PBEsol gives Pu<sub>4</sub>O<sub>4</sub>I<sub>3</sub>Cl [No. 107] (remark: doubtful: the cell and its end members may not have kept one structure) an energy relative to the composition-weighted average of PuOCl and PuOI in their P4/nmm forms of 13.70 meV/atom.